Computed values

Q: What does r²SCAN give for Co9AlGa2 (Immm) (remark: another spin order may be lower)?
A: The magnetic moment is 14.93 μB/formula unit.

Q: What does r²SCAN give for orthorhombic Ba₃CaO₄ (#38)?
A: The magnetic moment is 0.00 μB/formula unit.

Q: What does HSE give for tetragonal Cd₂TeSe (#122)?
A: The magnetic moment is 0.00 μB/formula unit.

Task: estimate the r²SCAN result for NaLi4H5 (I4/m).
Answer: magnetic moment 0.00 μB/formula unit

Q: What does r2SCAN+U give for triclinic RbMn(CO₃)₂ (#2)?
A: The magnetic moment is 0.00 μB/formula unit.

Q: What does r²SCAN give for hexagonal Ni₂SbTe₂ (#194)?
A: The magnetic moment is 0.00 μB/formula unit.

Q: What does GGA-PBE give for trigonal Co₂Cu (#164) (remark: other calculations of this phase find no net moment)?
A: The magnetic moment is 3.16 μB/formula unit.

Task: estimate the r2SCAN+rVV10 result for triclinic IrP₂O₅ (#2).
Answer: magnetic moment 0.00 μB/formula unit

Q: What does r²SCAN give for rhombohedral Li₂OsNbO₆ (#146)?
A: The magnetic moment is 0.00 μB/formula unit.

Task: estimate the HSE result for trigonal Li₂ZrN₂ (#164).
Answer: magnetic moment 0.00 μB/formula unit

Q: What does GGA-PBE give for KAu3Ge (P4mm)?
A: The magnetic moment is 0.00 μB/formula unit.

Task: estimate the r2SCAN+rVV10 result for YBiOS2 (P4/nmm).
Answer: magnetic moment 0.00 μB/formula unit